Li3BS3 in Pnma, at 600 K by r2SCAN meta-GGA -> cubic anharmonic force as a percentage of the harmonic force at classical thermal displacements 28, % of heat-carrying phonon scattering from 4ph processes 22, percentage of lattice thermal conductivity from wave-like tunnelling 22
cubic Ca₃In₂Si₃O₁₂ in Ia3̄d, for T = 600 K by r2SCAN meta-GGA -> cubic anharmonic force as a percentage of the harmonic force at classical thermal displacements 20, % of heat-carrying phonon scattering from 4ph processes 8, percentage of lattice thermal conductivity from wave-like tunnelling 39
monoclinic Na₂HPO₄ in P2₁/c, for T = 300 K by r2SCAN meta-GGA -> cubic anharmonic force as a percentage of the harmonic force at classical thermal displacements 15, % of heat-carrying phonon scattering from 4ph processes 25, percentage of lattice thermal conductivity from wave-like tunnelling 39
Al3O3N in R-3m, at 300 K by r2SCAN meta-GGA -> cubic anharmonic force as a percentage of the harmonic force at classical thermal displacements 12, % of heat-carrying phonon scattering from 4ph processes 3, percentage of lattice thermal conductivity from wave-like tunnelling 2
monoclinic Ca₃Mn₂Si₄O₁₄ in C2/c, for T = 600 K by r²SCAN+U -> cubic anharmonic force as a percentage of the harmonic force at classical thermal displacements 20, % of heat-carrying phonon scattering from 4ph processes 27, percentage of lattice thermal conductivity from wave-like tunnelling 65
monoclinic CaAsP in Pm, for T = 600 K by r2SCAN meta-GGA -> cubic anharmonic force as a percentage of the harmonic force at classical thermal displacements 28, % of heat-carrying phonon scattering from 4ph processes 9, percentage of lattice thermal conductivity from wave-like tunnelling 8
rhombohedral RbTbS₂ in R3̄m, for T = 600 K by r²SCAN+rVV10 -> cubic anharmonic force as a percentage of the harmonic force at classical thermal displacements 29, % of heat-carrying phonon scattering from 4ph processes 18, percentage of lattice thermal conductivity from wave-like tunnelling 5
monoclinic NaY(PO₄)F in C2/m, for T = 300 K by r2SCAN meta-GGA -> cubic anharmonic force as a percentage of the harmonic force at classical thermal displacements 13, % of heat-carrying phonon scattering from 4ph processes 25, percentage of lattice thermal conductivity from wave-like tunnelling 26